Computed values

According to DFT-r2SCAN, Ti₆Ir₅Pt intermetallic in C2/m, No. 12 has a nearest-neighbour Ti–Ir distance of 2.63 angstrom and a nearest-neighbour Ti–Pt distance of 2.71 angstrom.
At the DFT-r2SCAN level, Ca₂Au₂ZnIn₃ intermetallic in Cm, No. 8 shows a nearest-neighbour Au–Zn distance of 2.72 angstrom, a nearest-neighbour Au–In distance of 2.81 angstrom and a nearest-neighbour Ca–Au distance of 3.00 angstrom.
According to DFT-r2SCAN, Ca₂CuZn₇ intermetallic in P4̄m2, No. 115 has a nearest-neighbour Cu–Zn distance of 2.49 angstrom, a minimum Zn–Zn interatomic distance of 2.49 angstrom and a nearest-neighbour Ca–Zn distance of 3.14 angstrom.
According to DFT-r2SCAN, Mg₂ZnO₃ (magnesium zinc oxide) in Cc, No. 9 has a nearest-neighbour Mg–O distance of 1.97 angstrom and a nearest-neighbour Zn–O distance of 1.98 angstrom.
At the r2SCAN+rVV10 level, KCeNpS₄ (potassium cerium neptunium sulfide) in Imma, No. 74 shows a nearest-neighbour Np–S distance of 2.71 angstrom, a nearest-neighbour Ce–S distance of 2.84 angstrom and a nearest-neighbour K–S distance of 2.96 angstrom.
At the r2SCAN+rVV10 level, RbNa2GaI4 in P2/m shows a nearest-neighbour Na–I distance of 3.17 angstrom, a nearest-neighbour Ga–I distance of 3.38 angstrom and a nearest-neighbour Rb–I distance of 3.50 angstrom.
According to DFT-r2SCAN, Zr₆RuGe₂ (zirconium ruthenium germanide) in P6̄2m, No. 189 has a nearest-neighbour Zr–Ru distance of 2.65 angstrom and a nearest-neighbour Zr–Ge distance of 2.88 angstrom.
According to r2SCAN+rVV10, rocksalt BaO in Fm3̄m, No. 225 has a nearest-neighbour Ba–O distance of 2.76 angstrom.
At the DFT-r2SCAN level, Ba2Pd6AuGe in C2/m shows a nearest-neighbour Pd–Ge distance of 2.44 angstrom, a nearest-neighbour Pd–Au distance of 2.72 angstrom and a nearest-neighbour Ba–Pd distance of 3.24 angstrom.
At the DFT-r2SCAN level, Ag₂TeF₆ in P4₂/mnm, No. 136 shows a nearest-neighbour Te–F distance of 2.08 angstrom and a nearest-neighbour Ag–F distance of 2.40 angstrom.
At the DFT-r2SCAN level, RuAl₅ intermetallic in P6̄2m, No. 189 shows a minimum Al–Al interatomic distance of 2.62 angstrom and a nearest-neighbour Ru–Al distance of 2.71 angstrom.
According to r2SCAN+rVV10, Ca₅CdSe₆ (calcium cadmium selenide) in C2/m, No. 12 has a nearest-neighbour Cd–Se distance of 2.89 angstrom and a nearest-neighbour Ca–Se distance of 2.93 angstrom.